DFT results

RbLaBe2F8 [No. 148] was studied in r2SCAN meta-GGA, where its energy distance from the lowest conduction band to the next equals 0.08 eV, its hole effective mass equals 13 m_0, its valence band DOS mass equals 16 m_0, its effective density of states in the valence band at room temperature equals 1.5e+21 cm^-3 and its splitting of the top two valence bands equals 0.00 eV.